DFT results

According to PET-MAD-S 1.6 (machine-learned potential), the (1 0 0) surface of CsRbBr₂F₂ (I4mm) (6.2 Å thick) has a surface energy of 0.3 J/m². At the r2SCAN+rVV10 level, CsKTl₂Cl₈ (I-4) shows an energy above hull of 32 meV/atom, a cohesive energy of 2.83 eV/atom, a density of 3.70 g/cm³ and a formation energy with spin-orbit coupling of -1.415 eV/atom. At the r2SCAN+U level, CaPuO2I (P21/m) shows a quadrupole coupling size (I) of 109 MHz and a highest NQR line (I) of 32.5 MHz. According to DFT (r2SCAN), Sr₂CmOsO₆ (P2₁/c) has an electrons per atom (filled shells, Cm 6d) of 1.3, a band centre from the valence band top (filled shells, Cm 6d) of -4.02 eV, an electrons per atom (filled shells, Cm 5f) of 7.1, a band centre from the valence band top (filled shells, Cm 5f) of -1.45 eV, an electrons per atom (filled shells, Os 5d) of 5.3 and a band centre from the valence band top (filled shells, Os 5d) of -4.34 eV.